## Co₅W (space group Cmmm, No. 65)
DFT-LDA results
remark: another spin order may be lower
net magnetic moment per formula unit: 3.57 μB

## Ag₃ITe (space group Pmn2₁, No. 31)
r2SCAN+rVV10 results
net magnetic moment per formula unit: 0.00 μB

## BaLa₂Te₅Zn (space group I4/mcm, No. 140)
HSE06 hybrid DFT results
net magnetic moment per formula unit: 0.00 μB

## FO₃Pb₃Tl (space group Pm, No. 6)
r2SCAN+rVV10 results
net magnetic moment per formula unit: 0.00 μB

## ErAu4 (space group I4/m)
PBEsol+SOC results
remark: other calculations of this phase find no net moment
net magnetic moment per formula unit: 2.45 μB

## AgCu₃O₂P (space group P1, No. 1)
r2SCAN+rVV10 results
remark: the magnetic order is undecided
net magnetic moment per formula unit: 0.22 μB

## AlNaSTe (space group C2/c, No. 15)
r2SCAN+rVV10 results
net magnetic moment per formula unit: 0.00 μB

## AsBO₃ (space group Fdd2, No. 43)
r2SCAN meta-GGA results
net magnetic moment per formula unit: 0.00 μB

## LaO₆Sr₂V (space group Cmc2₁, No. 36)
r2SCAN meta-GGA results
net magnetic moment per formula unit: 0.00 μB

## Pt₉Rh₃Y₄ (space group R-3, No. 148)
r2SCAN meta-GGA results
net magnetic moment per formula unit: 0.00 μB

## NbO₄Tl (space group P2/c, No. 13)
r2SCAN meta-GGA results
net magnetic moment per formula unit: 0.00 μB

## Ir₂Mg₃Mn (space group Fd-3m, No. 227)
r2SCAN meta-GGA results
net magnetic moment per formula unit: 0.00 μB

## Nb₂O₁₀Sr₃Ti (space group Cmcm, No. 63)
r2SCAN meta-GGA results
net magnetic moment per formula unit: 0.00 μB

## MoP₄Ta₂Ti (space group Pmm2, No. 25)
r2SCAN+rVV10 results
net magnetic moment per formula unit: 0.00 μB

## Be2MnO3 (space group Imm2)
r2SCAN meta-GGA results
net magnetic moment per formula unit: 0.00 μB

## Hf₃O₈V (space group Pmmm, No. 47)
DFT (PBE) results
remark: another spin order may be lower
net magnetic moment per formula unit: 1.00 μB